Computed values

Compound, Space group, Functional, Result
galena (PbS), No. 225, PBE, volume of the conventional unit cell 215.4 Å³; number of atoms in the cell 8
LiCuF4, Cmmm, r2SCAN, unit-cell volume (Z = 2) 124.0 Å³
InBr, Cmcm, LDA, conventional cell volume 232.8 Å³; number of atoms in the cell 8; volume per atom 29.09 Å³
ScTiV2P2, I4mm, OFR2, unit-cell volume (Z = 2) 171.5 Å³
RbMnSe2, I-4m2, PET-OMat-S (machine-learned potential), volume of the unit cell 230.9 Å³; number of atoms in the cell 8
La2TaNbN5, No. 36, r2SCAN, unit cell volume (36 atoms) 505.1 Å³
SnAs, No. 194, PET-OMAD-S (machine-learned potential), unit-cell volume (Z = 2) 113.9 Å³
KNaGa2Se4, I422, r2SCAN+rVV10, cell volume 387.2 Å³; number of formula units Z 2; volume per atom 24.20 Å³
CdPSe3, R-3, optB88-vdW, "unit cell volume (hexagonal axes, Z = 6) 746.6 Å³; volume per atom 24.89 Å³"
Y2CuAgSe4, Pm, PET-OMat-S (machine-learned potential), volume of the unit cell 199.3 Å³; number of formula units Z 1
GePb2C2Sn, P3m1, r2SCAN-L, unit-cell volume 132.8 Å³; number of atoms in the cell 6
Ca3LaPb8, No. 115, optB88-vdW, unit cell volume 417.2 Å³; number of atoms in the cell 12